Simulation summary

r²SCAN predicts that HgZn3SSe3 (Cm) has a cell volume of 374.3 Å³, a number of atoms in the cell of 16 and a volume per atom of 23.40 Å³. HSE predicts that TiMo2 (Cmcm) has a unit-cell volume (Z = 4) of 186.3 Å³. r²SCAN predicts that trisodium borate (Na3BO3) (P63/m) has a volume of the conventional unit cell of 168.8 Å³ and a number of atoms in the cell of 14. GGA-PBEsol gives BaAcO2Br (I4mm) a conventional cell volume (Z = 2) of 244.6 Å³. r²SCAN predicts that YbSn3 (Pm-3m) has a cell volume V of 102.5 Å³ and a number of atoms in the cell of 4. HSE predicts that Fe3Pt4Si (I4/mmm) has a unit-cell volume (Z = 2) of 227.0 Å³ and a volume per atom of 14.19 Å³. r2SCAN+U gives Na3Co2AlO6 (C2/m) a unit cell volume of 223.7 Å³ and a number of atoms in the cell of 24. r²SCAN gives Cs2BiGaI6 (Fm-3m) a volume of the unit cell of 1872 Å³ and a number of atoms in the cell of 40. GGA-PBEsol gives CsAgHfF6 (P312) a cell volume V (Z = 1) of 195.6 Å³ and a volume per atom of 21.73 Å³. r²SCAN gives Ho4Ga2AlSi2 (C2/m) a conventional cell volume (Z = 8) of 1529 Å³. MACE-MPA-0 (machine-learned potential) gives In2GaP3 (P3m1) a unit-cell volume of 149.0 Å³, a number of formula units Z of 1 and a volume per atom of 24.84 Å³. GGA-PBE gives La5Fe6Co13 (R-3m) a unit cell volume (hexagonal axes, 72 atoms) of 1104 Å³.